Crystal; Space group; System; Method; net magnetization [μB/atom]
HfZrS6; Pm; -; r2SCAN+D4; 0.00
cubic cesium chromium oxide CsCrO2; Fd-3m; -; GGA-PBEsol; 0.75
tetragonal Nb-Pd compound Nb2Pd3; I4/mmm; -; r²SCAN; 0.00
orthorhombic Fe-Pt-Pd compound Fe5Pt6Pd; Cmmm; collinear AFM, moments changing sign from one (100) plane to the next; GGA-PBEsol; 0.00